{"compound": "YNiRuB2", "space_group": "I-4m2", "method": "DFT (r2SCAN)", "formation enthalpy [eV per atom]": -0.58}
{"compound": "LaFeSn2", "space_group": "P-1", "method": "DFT (r2SCAN)", "n(La 5d) per atom summed over filled states": 2.2, "barycentre of the filled part of the La 5d band referenced to the Fermi energy [eV]": -2.18, "n(La 4f) per atom summed over filled states": 0.2, "barycentre of the filled part of the La 4f band referenced to the Fermi energy [eV]": -1.42, "n(Fe 3d) per atom summed over filled states": 6.8, "barycentre of the filled part of the Fe 3d band referenced to the Fermi energy [eV]": -2.44}